According to GGA-PBEsol, AuBe5-type UPt$_{5}$ (remark: doubtful) has a net magnetic moment per f.u. of 0.00 Bohr magnetons.

According to r²SCAN, Ca$_{2}$Co$_{3}$RuGa$_{3}$Ge [Pmm2] has a net magnetic moment per f.u. of 0.00 Bohr magnetons.

According to r²SCAN, tetragonal Mo5Si3 [I4/mcm] has a net magnetic moment per f.u. of 0.00 Bohr magnetons.

According to r2SCAN+rVV10, CuScSe$_{2}$ [P-3m1] has a net magnetic moment per f.u. of 0.00 Bohr magnetons.

At the r²SCAN level, TcAg$_{2}$Zn [P-3m1] (remark: the magnetic order is undecided) shows a net magnetic moment per f.u. of 0.10 Bohr magnetons.

At the r2SCAN+U level, Ni(ClO$_{2}$)Cl$_{2}$ [Pc] shows a net magnetic moment per f.u. of 0.00 Bohr magnetons.

According to SOGGA, Heusler HfCo$_{2}$Ga (remark: other calculations of this phase find no net moment) has a net magnetic moment per f.u. of 0.98 Bohr magnetons.

At the r²SCAN level, Ca$_{4}$CoO$_{6}$ [R-3c] (remark: the magnetic order is undecided) shows a net magnetic moment per f.u. of 1.00 Bohr magnetons.

According to r²SCAN, La$_{9}$In$_{3}$C$_{2}$ [P4/mmm] has a net magnetic moment per f.u. of 0.00 Bohr magnetons.

At the HSE level, Li$_{2}$Ca$_{3}$O$_{4}$ [R-3m] shows a net magnetic moment per f.u. of 0.00 Bohr magnetons.

At the GGA-PBEsol level, CaFeO2Cl [C2/m] (remark: other calculations of this phase find no net moment) shows a net magnetic moment per f.u. of 3.88 Bohr magnetons.

At the B3LYP level, Rh$_{2}$As [Fm-3m] shows a net magnetic moment per f.u. of 0.00 Bohr magnetons.

At the GGA-PBEsol level, Ge3Nb14N12 [P-6m2] shows a net magnetic moment per f.u. of 0.00 Bohr magnetons.

According to AM05+U, CsGdSeS [P2/m] (remark: another spin order may be lower) has a net magnetic moment per f.u. of 7.0 Bohr magnetons.

At the GGA-PBE level, Cs$_{3}$K$_{2}$NaSb$_{2}$ [Pmc2$_{1}$] shows a net magnetic moment per f.u. of 0.00 Bohr magnetons.

At the r²SCAN level, MgRuAl [Pmmm] shows a net magnetic moment per f.u. of 0.33 Bohr magnetons.

According to r2SCAN+U+rVV10, SrMnI4 [I41/a] has a net magnetic moment per f.u. of 0.00 Bohr magnetons.

According to r²SCAN, H6K2Mn [Fm-3m, cubic] (remark: other calculations of this phase find no net moment) has a net magnetic moment per f.u. of 3.00 Bohr magnetons.

At the r²SCAN level, CsKTl$_{2}$S$_{4}$ [I422] shows a net magnetic moment per f.u. of 0.00 Bohr magnetons.

At the GGA-PBEsol level, Ti$_{6}$MoCo$_{5}$ [Immm] shows a net magnetic moment per f.u. of 1.96 Bohr magnetons.

According to GGA-PBEsol, CrFe$_{5}$Al$_{4}$ [P4/mmm] (remark: doubtful; other calculations of this phase find no net moment) has a net magnetic moment per f.u. of 1.36 Bohr magnetons.

At the HSE level, DyNi2Si2 [I4/mmm, tetragonal] (remark: other calculations of this phase find no net moment) shows a net magnetic moment per f.u. of 5.21 Bohr magnetons.

At the r2SCAN+U level, NaCd$_{2}$PuO$_{6}$ [R3] shows a net magnetic moment per f.u. of 1.0 Bohr magnetons.

According to revPBE, L10 CoPd has a net magnetic moment per f.u. of 2.24 Bohr magnetons.